First-principles data

Q: What does RPBE give for trigonal Ti2Ni (P-3m1, trigonal)?
A: The enthalpy of formation is -0.1 eV atom⁻¹.
Experimentally, Ti2Ni (Fd-3m) has a formation enthalpy of -20 kcal/mol, or -0.289 eV/atom (298 K).